Computed values

Crystal; Space group; Method; Bulk modulus [GPa]
ordered Hf0.5Zr2.5As4; #82; PET-OMAD-S (machine-learned potential); 122
Fe6Ge6Mg; #191; DFT-r2SCAN; 127
KNa3Ta2W2O12; R-3m; DFT-r2SCAN; 165
Li2MgSe4Si; #31; DFT-r2SCAN; 37
Fe2Ga3Mn4; #164; DFT-r2SCAN; 98
Pd3Zn2Zr; #123; DFT-r2SCAN; 154
ordered CaAuIn0.5Al1.5; #8; DFT-r2SCAN; 72
anhydrous carnotite (KO6UV); -; DFT-r2SCAN; 39
La2O; #227; DFT-r2SCAN; 56
β-indium iodate; -; r²SCAN+rVV10; 42
Na3NpO4; #69; DFT-r2SCAN; 73
Ba2FeInO5; #36; r²SCAN+U; 81
Rb2Te3; Pnma; r²SCAN+rVV10; 16
MgZn4Te5; I-4; PET-OMAD-S (machine-learned potential); 46
AgLaOSe; #129; SevenNet-l3i5 (machine-learned potential); 66
AlIrMgNaO6; #146; r²SCAN+rVV10; 188